compound  symmetry  method  result
Ba4In2Te2S5  P4/mbm  HSE06  computed band gap 2.9 eV
AlBa$_4$P$_4$  P4$_2$/nmc  HSE06  computed gap of one spin 1.45 eV
Ba$_2$N$_6$SrTc$_2$  C2/m  r2SCAN  electron density of states mass 3.1 m_e; effective density of conduction states at 300 K 1.4e+20 per cm³; distance to the next conduction band 0.41 eV; hole mass 2.9 m_e; hole density of states mass 5.2 m_e; effective density of valence states at 300 K 2.9e+20 per cm³
OTi$_6$  Cmmm  r2SCAN  reflectance (450 nm) 56 %; reflectance (550 nm) 59 %; reflectance (633 nm) 58 %; reflectance (650 nm) 58 %